Calculated properties

triclinic C$_{14}$H$_{14}$AgClN$_4$O$_4$ (P$\bar{1}$) / r²SCAN+rVV10 / energy of formation -0.04 eV/atom